DFT results

BaCu2Ga [Pmmn] | r²SCAN | average partial charge on barium by Bader partitioning: 1.17 e | average partial charge on copper by Bader partitioning: -0.40 e | average partial charge on gallium by Bader partitioning: -0.36 e
Zn2Sc2O5 [R3m, #160] | r²SCAN | average partial charge on zinc by Bader partitioning: 1.29 e | average partial charge on scandium by Bader partitioning: 2.09 e | average partial charge on oxygen by Bader partitioning: -1.35 e